orthorhombic magnesium heptaboride (MgB₇) (No. 74) by r2SCAN => formation energy -0.16 eV per atom
monoclinic Y₂Cu₃Zn (No. 8) by r2SCAN => formation energy -0.29 eV per atom
tetragonal Na₂Mg₂BiAs (No. 99) by r²SCAN+rVV10 => formation energy -0.63 eV per atom
hexagonal Ru₇B₃ (No. 186) by r2SCAN => formation energy -0.14 eV per atom